Simulation summary

Calculations on Mg6ZnCoO8 (space group P4/mmm) with r2SCAN+U yield an E(VB) − E(VB−1) in the spin channel of the valence-band maximum of 0.03 eV.